First-principles data

[r²SCAN] Nb2CuGa3 [P6_3/mmc]: plasma frequency = 2.50 eV, rms Fermi velocity = 4.14 ×10⁵ m/s, resistivity times mean free path = 34.1 ×10⁻¹⁶ Ω m², lowest plasma frequency = 2.09 eV, highest plasma frequency = 3.16 eV, resistivity times mean free path along best axis = 22.3 ×10⁻¹⁶ Ω m²
[GGA-PBEsol] Hg2Sn2As3Sb [C2]: formation energy = 0.02 eV per atom
[r2SCAN+rVV10] KInO2 [R-3m]: bulk modulus = 105 GPa
[r2SCAN+rVV10] CaSn3Te4 [Cmmm]: formation energy = -0.66 eV per atom
[optB88-vdW] Hf2TiSe6 [R-3] (remark: doubtful: the gap is so narrow that the bands may be crossed or inverted): computed smallest direct gap = 0.640 eV
[r²SCAN] Ca2PdGa6 [P-3m1]: interband ε2 (0.5 eV) = 77, interband ε2 (0.75 eV) = 66, interband ε2 (1 eV) = 58, interband ε2 (1.25 eV) = 47, interband ε2 (1.5 eV) = 31, interband ε2 (2 eV) = 19
[HSE06 with spin–orbit coupling] I-copper tungsten selenide: undoped conductivity over relaxation time (a, 900 K) = 0.00011 ×10¹⁸ per Ω m s, undoped conductivity over relaxation time (c, 900 K) = 5.4e-05 ×10¹⁸ per Ω m s
[r2SCAN+rVV10] KCdZnBr5 [C2/c]: field gradient Vzz (Zn) = -1.12 ×10²¹ V/m², field gradient's asymmetry (Zn) = 0.44, quadrupole coupling size (Zn) = 3.30 MHz, highest NQR line (Zn) = 0.955 MHz
[r²SCAN] Na3Sr2TaO6 [C2/m], temperature: 600 K: median free path (heat carriers) = 21 nm, median speed (heat carriers) = 3.2 km/s, median lifetime (heat carriers) = 6.1 ps
[r²SCAN] Sc2Ni6Ga [C2/m]: electrons per atom (filled shells, Ga 4p) = 2.7, band centre from the Fermi level (filled shells, Ga 4p) = -3.60 eV
[strained cells' stresses (r2SCAN)] LiZrPdIn [F-43m], temperature: 600, bands: hse06, carriers: holes, doping: 19: longitudinal modulus, as AMSET was given it = 197 GPa
[r²SCAN] MgPt4 [I4/m]: plasma frequency = 3.28 eV, rms Fermi velocity = 2.60 ×10⁵ m/s, resistivity times mean free path = 14.8 ×10⁻¹⁶ Ω m², lowest plasma frequency = 3.19 eV, highest plasma frequency = 3.33 eV, resistivity times mean free path along best axis = 13.9 ×10⁻¹⁶ Ω m²
[HSE06] SnVS3Se [Pm]: largest spin moment on one atom = 1.253 μB
[r2SCAN+rVV10] RbLiCe2S4 [Cmcm], at 600 K: lattice thermal conductivity (a) = 1.8 W/(m K), lattice thermal conductivity (b) = 1.0 W/(m K), lattice thermal conductivity (c) = 1.1 W/(m K)
[r²SCAN] Ca3Cu8 [Im-3m]: shear modulus = 32.8 GPa, Young's modulus = 85.5 GPa, Poisson ratio = 0.30, density = 5.68 g/cm³, hydrostatic bulk modulus = 72.4 GPa, universal anisotropy index = 0.03
[HSE06] K2Cr2UTe6 [C2/m]: computed least direct gap = 1.33 eV
[r²SCAN] CaCo2AsP [I4mm]: states at the Fermi level per eV per atom of its element (Ca 3d) = 0.26, states at the Fermi level per eV per atom of its element (Co 3d) = 0.61, states at the Fermi level per eV per atom of its element (As 4s) = 0.026, states at the Fermi level per eV per atom of its element (As 4p) = 0.25, states at the Fermi level per eV per atom of its element (P 3p) = 0.21
[r2SCAN+U] Fe2GeO5 [P-1]: bulk modulus = 143 GPa
[DD-RSH-CAM] ordered Cd0.5Zn0.5S [P-4m2], sulfur on the zinc site: transition level above valence band (+3/+2) = 0.11 eV, transition level below conduction band (+3/+2) = 3.05 eV, transition level above valence band (+2/+1) = 0.46 eV, transition level below conduction band (+2/+1) = 2.69 eV, transition level above valence band (+1/0) = 1.12 eV, transition level below conduction band (+1/0) = 2.04 eV
[r²SCAN] (11-20) Ni4Al3Ge surface [R3], top layer Al, then NiAl: work function = 4.66 eV
[r2SCAN+rVV10] SrLa5Sb6 [C2/m]: volume = 35.2 Å³ per atom
[r2SCAN+rVV10 shifted to the HSE06 gap] ZnGe2Cl6 [C2/c]: refractive index at long wavelengths = 1.97, electronic permittivity = 3.90, refractive index at 589 nm = 2.04, birefringence at long wavelengths = 0.052, birefringence at 589 nm = 0.057, Abbe number = 20
[r²SCAN] YbFe2Ge2 [I4/mmm]: absorption of a small sphere in water (400 to 700 nm) = 19 μm²/μm³, absorption of a small sphere in water (700 to 1350 nm) = 7.5 μm²/μm³
[r2SCAN+rVV10] Na3TeF [Pm-3m]: magnetic moment = 0.00 μB per atom